Calculated properties

[r²SCAN+U] monoclinic CaYNiF7 (#4): conventional cell volume = 1011 Å³, number of atoms in the cell = 80, volume per atom = 12.64 Å³